Simulation summary

amorphous SiC₀.₃₁₆ (2.525 g/cc) by r2SCAN+rVV10 (remark: a learned potential made the glass) -> modulus of elasticity in tension 162.137 GPa, bond length averaged over all bonds 2.155 angstrom, ΔE_form 0.233 eV atom⁻¹, calculated pressure -2.485 GPa
amorphous Si80C20 at 2.241 g/cm³ by r2SCAN+rVV10 (remark: a learned potential made the glass) -> modulus of elasticity in tension 121.092 GPa, bond length averaged over all bonds 2.217 angstrom, ΔE_form 0.294 eV atom⁻¹, calculated pressure -6.430 GPa
amorphous SiC₃.₅₈₈N₁.₂₉₄ (3.055 g/cc) by r2SCAN+rVV10 (remark: a learned potential made the glass) -> modulus of elasticity in tension 374.736 GPa, average coordination number 3.430, bond length averaged over all bonds 1.593 angstrom, ΔE_form 0.102 eV atom⁻¹, calculated pressure 8.417 GPa
tetragonal SnFeLa₃ [P4mm] by r2SCAN -> modulus of elasticity in tension 68.9 GPa, Poisson's coefficient ν 0.27, mass per unit volume 6.79 g/cm^3, bulk modulus 49.4 GPa, Pugh's ratio B/G 1.83
Li8Mn3Ge4O15 [Cm] by r2SCAN+U -> modulus of elasticity in tension 97 GPa
amorphous B39H35N26 at 1.960 g/cm³ by r2SCAN+rVV10 (remark: a learned potential made the glass) -> modulus of elasticity in tension 148 GPa, average coordination number 3.88, bond length averaged over all bonds 1.569 angstrom, ΔE_form -0.515 eV atom⁻¹, calculated pressure 6.1 GPa
amorphous C-B (46 at.% B, balance C, 2.424 g/cc) by r2SCAN+rVV10 (remark: a learned potential made the glass) -> modulus of elasticity in tension 308.838 GPa, average coordination number 3.817, bond length averaged over all bonds 1.597 angstrom, ΔE_form 0.374 eV atom⁻¹, calculated pressure 0.426 GPa
amorphous C56Si44 at 2.352 g/cm³ by r2SCAN+rVV10 (remark: a learned potential made the glass) -> modulus of elasticity in tension 205.998 GPa, bond length averaged over all bonds 1.884 angstrom, ΔE_form 0.385 eV atom⁻¹, calculated pressure -8.307 GPa